DFT results

formula	space group	functional	net spin moment [μB/atom]
trigonal MnZn$_2$P$_2$	P$\bar{3}$m1, No. 164	r²SCAN+rVV10	0.00